Computed values

| Formula | Symmetry | Functional | Result |
|---|---|---|---|
| Fe2Ni6Ga | C2/m | r2SCAN meta-GGA | Fe 3d partial density of states at the Fermi level per eV per Fe atom 0.65; Ni 3d partial density of states at the Fermi level per eV per Ni atom 0.68; Ga 4s partial density of states at the Fermi level per eV per Ga atom 0.070; Ga 4p partial density of states at the Fermi level per eV per Ga atom 0.26 |
| Ni6SnAs | P4/mmm | r2SCAN meta-GGA | Ni 3d partial density of states at the Fermi level per eV per Ni atom 0.54; Sn 5s partial density of states at the Fermi level per eV per Sn atom 0.007; Sn 5p partial density of states at the Fermi level per eV per Sn atom 0.22; As 4s partial density of states at the Fermi level per eV per As atom 0.013; As 4p partial density of states at the Fermi level per eV per As atom 0.42 |
| Ag1 F6 Li1 Rh1 | P-31c | r2SCAN meta-GGA | Ag 4d partial density of states at the Fermi level per eV per Ag atom 0.88; Rh 4d partial density of states at the Fermi level per eV per Rh atom 1.48; F 2p partial density of states at the Fermi level per eV per F atom 0.16 |
| ordered Au2In0.5Ga0.5Sn | Imma | r2SCAN meta-GGA | Sn 5p partial density of states at the Fermi level per eV per Sn atom 0.61 |
| AuBe5 | F-43m | r2SCAN meta-GGA | Au 5d partial density of states at the Fermi level per eV per Au atom 0.13 |
| Ca8 Cu2 In1 | C2/m | r2SCAN meta-GGA | Ca 3d partial density of states at the Fermi level per eV per Ca atom 0.49; Cu 3d partial density of states at the Fermi level per eV per Cu atom 0.033; In 5s partial density of states at the Fermi level per eV per In atom 0.016; In 5p partial density of states at the Fermi level per eV per In atom 0.67 |
| NbPd4Cu | C2/m | r2SCAN meta-GGA | Nb 4d partial density of states at the Fermi level per eV per Nb atom 1.09; Pd 4d partial density of states at the Fermi level per eV per Pd atom 0.24; Cu 3d partial density of states at the Fermi level per eV per Cu atom 0.15 |
| Al3 Ba2 Mg1 Sn4 | P-4m2 | r2SCAN meta-GGA | Ba 5d partial density of states at the Fermi level per eV per Ba atom 0.22; Al 3p partial density of states at the Fermi level per eV per Al atom 0.24; Sn 5s partial density of states at the Fermi level per eV per Sn atom 0.052; Sn 5p partial density of states at the Fermi level per eV per Sn atom 0.22 |
| VFe4Ir | C2/m | r2SCAN meta-GGA | V 3d partial density of states at the Fermi level per eV per V atom 0.65; Fe 3d partial density of states at the Fermi level per eV per Fe atom 0.45; Ir 5d partial density of states at the Fermi level per eV per Ir atom 0.38 |
| Ce1 Hg4 La1 Mg2 | R-3m | r2SCAN meta-GGA | La 5d partial density of states at the Fermi level per eV per La atom 0.64; La 4f partial density of states at the Fermi level per eV per La atom 0.15; Ce 5d partial density of states at the Fermi level per eV per Ce atom 0.60; Ce 4f partial density of states at the Fermi level per eV per Ce atom 0.75; Hg 5d partial density of states at the Fermi level per eV per Hg atom 0.015 |
| Cr1 Mn3 Se8 | R-3m | r²SCAN+rVV10 | Mn 3d partial density of states at the Fermi level per eV per Mn atom 0.064; Cr 3d partial density of states at the Fermi level per eV per Cr atom 0.27; Se 4p partial density of states at the Fermi level per eV per Se atom 0.34 |
| Hf1 P1 Si1 | P4/nmm | r2SCAN meta-GGA | Hf 5d partial density of states at the Fermi level per eV per Hf atom 0.33; Si 3p partial density of states at the Fermi level per eV per Si atom 0.19; P 3p partial density of states at the Fermi level per eV per P atom 0.28 |
| ordered Hf0.375Zr0.5Ti0.125 | Pmm2 | r2SCAN meta-GGA | Hf 5d partial density of states at the Fermi level per eV per Hf atom 0.87; Zr 4d partial density of states at the Fermi level per eV per Zr atom 0.95; Ti 3d partial density of states at the Fermi level per eV per Ti atom 1.16 |
| Ba1 Cu1 Mg2 | Cmcm | r2SCAN meta-GGA | Ba 5d partial density of states at the Fermi level per eV per Ba atom 0.97; Cu 3d partial density of states at the Fermi level per eV per Cu atom 0.056 |
| CaIn5Al | P4/mmm | r2SCAN meta-GGA | Ca 3d partial density of states at the Fermi level per eV per Ca atom 0.26; In 5s partial density of states at the Fermi level per eV per In atom 0.10; In 5p partial density of states at the Fermi level per eV per In atom 0.29; Al 3p partial density of states at the Fermi level per eV per Al atom 0.15 |
| Al1 Ge3 Sr1 | I4mm | r2SCAN meta-GGA | Sr 4d partial density of states at the Fermi level per eV per Sr atom 0.16; Al 3p partial density of states at the Fermi level per eV per Al atom 0.13; Ge 4s partial density of states at the Fermi level per eV per Ge atom 0.053; Ge 4p partial density of states at the Fermi level per eV per Ge atom 0.28 |
| LaPdCu4 | P-6m2 | r2SCAN meta-GGA | La 5d partial density of states at the Fermi level per eV per La atom 0.86; La 4f partial density of states at the Fermi level per eV per La atom 0.054; Pd 4d partial density of states at the Fermi level per eV per Pd atom 0.19; Cu 3d partial density of states at the Fermi level per eV per Cu atom 0.12 |
| B1 Co2 Si1 Zr1 | I4mm | r2SCAN meta-GGA | Zr 4d partial density of states at the Fermi level per eV per Zr atom 0.70; Co 3d partial density of states at the Fermi level per eV per Co atom 0.65; Si 3p partial density of states at the Fermi level per eV per Si atom 0.20; B 2p partial density of states at the Fermi level per eV per B atom 0.10 |
| Rh3 Ru1 | P4/mmm | r2SCAN meta-GGA | Ru 4d partial density of states at the Fermi level per eV per Ru atom 1.01; Rh 4d partial density of states at the Fermi level per eV per Rh atom 1.17 |
| Zr2Te2Se | P-3m1 | r²SCAN+rVV10 | Zr 4d partial density of states at the Fermi level per eV per Zr atom 0.55; Te 5s partial density of states at the Fermi level per eV per Te atom 0.002; Te 5p partial density of states at the Fermi level per eV per Te atom 0.20; Se 4p partial density of states at the Fermi level per eV per Se atom 0.087 |
| ScPd6In5 | Cmmm | r2SCAN meta-GGA | Sc 3d partial density of states at the Fermi level per eV per Sc atom 0.58; Pd 4d partial density of states at the Fermi level per eV per Pd atom 0.18; In 5s partial density of states at the Fermi level per eV per In atom 0.070; In 5p partial density of states at the Fermi level per eV per In atom 0.30 |
| Ta2PdS5 | C2/m | r2SCAN meta-GGA | Pd 4d partial density of states at the Fermi level per eV per Pd atom 0.18; Ta 5d partial density of states at the Fermi level per eV per Ta atom 0.72; S 3p partial density of states at the Fermi level per eV per S atom 0.14 |
| Hf4ZrGa | C2/m | r2SCAN meta-GGA | Hf 5d partial density of states at the Fermi level per eV per Hf atom 0.83; Zr 4d partial density of states at the Fermi level per eV per Zr atom 1.01; Ga 4s partial density of states at the Fermi level per eV per Ga atom 0.040; Ga 4p partial density of states at the Fermi level per eV per Ga atom 0.19 |
| Fe1 Ru3 Sc2 | R-3m | r2SCAN meta-GGA | Sc 3d partial density of states at the Fermi level per eV per Sc atom 0.33; Fe 3d partial density of states at the Fermi level per eV per Fe atom 0.50; Ru 4d partial density of states at the Fermi level per eV per Ru atom 0.86 |
| Ag3SiS4 | Pmn21 | r2SCAN meta-GGA | Ag 4d partial density of states at the Fermi level per eV per Ag atom 0.51; Si 3p partial density of states at the Fermi level per eV per Si atom 0.041; S 3p partial density of states at the Fermi level per eV per S atom 0.94 |
| La3 Rh2 Si4 Zn2 | Immm | r2SCAN meta-GGA | La 5d partial density of states at the Fermi level per eV per La atom 0.91; La 4f partial density of states at the Fermi level per eV per La atom 0.071; Rh 4d partial density of states at the Fermi level per eV per Rh atom 0.41; Zn 3d partial density of states at the Fermi level per eV per Zn atom 0.013; Si 3p partial density of states at the Fermi level per eV per Si atom 0.22 |
| Pd7 Sc1 Si2 | I4/mmm | r2SCAN meta-GGA | Sc 3d partial density of states at the Fermi level per eV per Sc atom 0.30; Pd 4d partial density of states at the Fermi level per eV per Pd atom 0.13; Si 3p partial density of states at the Fermi level per eV per Si atom 0.33 |
| C1 Se1 Ti1 Zr1 | P6_3mc | r2SCAN meta-GGA | Zr 4d partial density of states at the Fermi level per eV per Zr atom 0.31; Ti 3d partial density of states at the Fermi level per eV per Ti atom 0.53; C 2p partial density of states at the Fermi level per eV per C atom 0.026; Se 4p partial density of states at the Fermi level per eV per Se atom 0.027 |
| Ca3 Ir1 Si3 | Cmcm | r2SCAN meta-GGA | Ca 3d partial density of states at the Fermi level per eV per Ca atom 0.31; Ir 5d partial density of states at the Fermi level per eV per Ir atom 0.50; Si 3p partial density of states at the Fermi level per eV per Si atom 0.38 |
| Co22B6Sb | Fm-3m | r2SCAN meta-GGA | Co 3d partial density of states at the Fermi level per eV per Co atom 0.56; B 2p partial density of states at the Fermi level per eV per B atom 0.20; Sb 5s partial density of states at the Fermi level per eV per Sb atom 0.012; Sb 5p partial density of states at the Fermi level per eV per Sb atom 0.27 |
| Co2 La5 Sn1 | I4/mcm | r2SCAN meta-GGA | La 5d partial density of states at the Fermi level per eV per La atom 0.57; La 4f partial density of states at the Fermi level per eV per La atom 0.075; Co 3d partial density of states at the Fermi level per eV per Co atom 0.39; Sn 5s partial density of states at the Fermi level per eV per Sn atom 0.026; Sn 5p partial density of states at the Fermi level per eV per Sn atom 0.24 |
| Gd3 Li4 Pb4 | Immm | r2SCAN meta-GGA | Gd 5d partial density of states at the Fermi level per eV per Gd atom 0.34; Gd 4f partial density of states at the Fermi level per eV per Gd atom 0.032; Pb 6s partial density of states at the Fermi level per eV per Pb atom 0.012; Pb 6p partial density of states at the Fermi level per eV per Pb atom 0.29 |